First-principles data

PbZn3Se2Te2 (Pm, monoclinic) by PET-OMat-S (machine-learned potential) → volume of the conventional unit cell 236.9 Å³, number of formula units Z 1
Rb2FCl (R-3m) by PBEsol → cell volume (hexagonal axes, Z = 3) 334.3 Å³
ScBiAl2O6 (P42/mcm, tetragonal) by SevenNet-0+D3(BJ) (machine-learned potential) → cell volume V (Z = 2) 203.0 Å³, volume per atom 10.15 Å³
NaTi12B6N6S6 (P-62m, hexagonal) by r²SCAN → unit cell volume 386.6 Å³, number of atoms in the cell 31, volume per atom 12.47 Å³
CuS2 (Pnnm, orthorhombic) by PBE → unit-cell volume (Z = 2) 100.3 Å³
MgAlPO (Imm2, orthorhombic) by r2SCAN+rVV10 → cell volume (Z = 36) 2228 Å³, volume per atom 15.47 Å³
Ca3Cu12PdO16 (Fmm2, orthorhombic) by HSE06 → unit cell volume 1393 Å³, number of atoms in the cell 128, volume per atom 10.88 Å³
LiCuB2C2 (P-3m1) by r²SCAN → cell volume 46.95 Å³, number of atoms in the cell 6
Nb3RuCN2 (Immm, orthorhombic) by r2SCAN+rVV10 → conventional cell volume (Z = 2) 163.0 Å³
BAlN2 (P3m1, trigonal) by PBE → volume of the unit cell 66.55 Å³, number of formula units Z 2
TaNbN2 (P-6) by PET-OMat-S (machine-learned potential) → unit cell volume (12 atoms) 139.9 Å³
TaNb2WC4 (R3m, rhombohedral) by PBEsol → unit-cell volume (hexagonal axes, 24 atoms) 258.9 Å³, volume per atom 10.79 Å³
CdHg2MgSSe3 (Pm, monoclinic) by HSE06 → cell volume V 221.1 Å³, number of formula units Z 1
Y2Sc3N5 (Immm, orthorhombic) by MACE-MPA-0 (machine-learned potential) → volume of the unit cell (20 atoms) 258.5 Å³
MgCuZnCdSe4 (I-4, tetragonal) by HISS → conventional cell volume 389.2 Å³, number of formula units Z 2, volume per atom 24.32 Å³
In2AlNAs2 (P3m1) by PBEsol → cell volume (6 atoms) 131.0 Å³
CuSiO3·H2O (R-3, rhombohedral) by vdW-DF-cx → unit-cell volume (hexagonal axes, 144 atoms) 1437 Å³
Ba8P4OF2 (I4/mmm) by r2SCAN+rVV10 → cell volume V (30 atoms) 896.4 Å³, volume per atom 29.88 Å³
Sc4RuPt2 (R-3m, rhombohedral) by r²SCAN → unit cell volume (hexagonal axes, 21 atoms) 400.7 Å³
Ti3Mn3GeSi2 (P-6, hexagonal) by r²SCAN → conventional cell volume (9 atoms) 131.0 Å³
Bi4TeS5 (P21/m) by r2SCAN+rVV10 → cell volume V 2151 Å³, number of atoms in the cell 80, volume per atom 26.89 Å³
WReO6 (Pmma) by PET-OMAD-S (machine-learned potential) → cell volume 215.7 Å³, number of formula units Z 2
PdPtSn8 (C222, orthorhombic) by PET-OMat-S (machine-learned potential) → unit cell volume (Z = 2) 497.8 Å³
GeO (Pmma, orthorhombic) by rev-vdW-DF2 → cell volume V 70.24 Å³, number of atoms in the cell 4